First-principles data

| Formula | Symmetry | System | Theory | Remark | Result |
|---|---|---|---|---|---|
| Pd(SO4)2 | C2/m | at 300 K | r2SCAN+rVV10 | - | ρc_v 2.06 MJ/(m³ K) |
| tetragonal Ir1 Rh1 Sc1 Si2 | I-4m2, no. 119 | - | DFT (r2SCAN) | - | number of electrons in occupied 3d states per Sc atom 1.8; mean energy of the filled scandium 3d states measured from the Fermi level -2.33 eV; number of electrons in occupied 4d states per Rh atom 8.4; mean energy of the filled rhodium 4d states measured from the Fermi level -3.59 eV; number of electrons in occupied 5d states per Ir atom 8.1; mean energy of the filled iridium 5d states measured from the Fermi level -3.83 eV |
| R-3m Sb2Te2Se(0001) on Ibam Ba2ZnSb2(010) | - | - | r2SCAN+rVV10 with HSE06 band edges | - | valence band offset E$_v$(Sb$_2$Te$_2$Se) − E$_v$(Ba$_2$ZnSb$_2$) -0.618 eV; conduction band offset E$_c$(Sb$_2$Te$_2$Se) − E$_c$(Ba$_2$ZnSb$_2$) -1.03 eV |
| Sr7Mg16CrP16 | C2/m | - | r2SCANh | - | largest local moment 3.89 μB; saturation magnetization 0.05 T |
| andalusite (Al$_2$SiO$_5$) | - | vacant Si site (VSi), at the defect's most favorable μ limit | r2SCAN with HSE06 band edges | further charges may be stable | formation energy at the VBM for charge state +2 3.79 eV; formation energy at the VBM for charge state +1 4.91 eV; formation energy at the VBM for charge state 0 7.01 eV; formation energy at the VBM for charge state -1 10.00 eV; formation energy at the VBM for charge state -2 13.50 eV; formation energy at the VBM for charge state -3 17.52 eV |
| Lu5Si3O | I4/mcm | - | DFT (r2SCAN) | - | ΔH$_f$ -1.32 eV/atom |
| LaRu$_2$Al$_2$B (lanthanum ruthenium aluminum boride) | P4/mmm | (001) facet, Al-terminated, with Ru$_2$B beneath | DFT (r2SCAN) | - | electron work function 3.96 eV |
| CsAg2CeF8 | I422 | - | DFT (r2SCAN) | - | mean net atomic charge of Cs from Bader analysis 0.94 e; mean net atomic charge of Ag from Bader analysis 1.07 e; mean net atomic charge of Ce from Bader analysis 2.66 e; mean net atomic charge of F from Bader analysis -0.72 e |
| YMoO$_3$ (yttrium molybdenum oxide) | Pnma | - | r2SCAN+U | - | hull distance 0.0 meV/atom; mass per unit volume 6.25 g/cm³ |
| RhF3 | R-3c | - | r2SCAN+SOC | The undoped crystal's own electrons and holes change the coefficient by 10 μV/K or more up to 10¹⁸ per cm³ at 900 K, and the second set's often at heavier doping and lower temperature too. Those values hang on the gap, and on giving electrons and holes the same relaxation time. r2SCAN usually makes a gap too narrow. HSE06 gives these bands a gap of 3.12 eV | intrinsic conductivity normalised by the relaxation time τ at 900 K 0.0048 ×10¹⁸ per Ω m s |
| MgCo$_2$Si (magnesium cobalt silicide) | P4/mmm | (001) facet, Mg-terminated, with Co beneath and, on the other side, Co-terminated, with Si beneath | DFT (r2SCAN) | - | average surface energy of the two slab faces 1.79 J m⁻²; average isotropic surface stress (positive = tensile) 1.7 N/m |
| magnesioferrite (magnesium ferrite) | - | - | hybrid DFT (HSE06) | - | calculated E$_g$ 2.93 eV |
| GdOS | Cmce | - | DFT (r2SCAN) | - | hull distance 23 meV/atom; cohesive energy 6.10 eV/atom; mass per unit volume 6.61 g/cm³ |
| Sr$_2$Zn$_3$Al$_4$Ge (strontium zinc aluminum germanide) | P$\bar{4}$m2 | - | DFT (r2SCAN) | - | mean net atomic charge of Sr from Bader analysis 1.34 e; mean net atomic charge of Zn from Bader analysis -1.23 e; mean net atomic charge of Al from Bader analysis 0.67 e; mean net atomic charge of Ge from Bader analysis -1.66 e |
| K$_2$TlNbBr$_8$ (potassium thallium niobium bromide) | P$\bar{1}$ | - | r2SCAN+rVV10 | - | ⟨V$_{Bader}$⟩(K) 21.6 Å³; ⟨V$_{Bader}$⟩(Tl) 32.5 Å³; ⟨V$_{Bader}$⟩(Nb) 12.2 Å³; ⟨V$_{Bader}$⟩(Br) 38.3 Å³ |
| TaSb$_3$O$_8$ | Pc | - | DFT (r2SCAN) | - | Ta–O nearest-neighbor distance 1.91 angstrom; Sb–O nearest-neighbor distance 1.94 angstrom |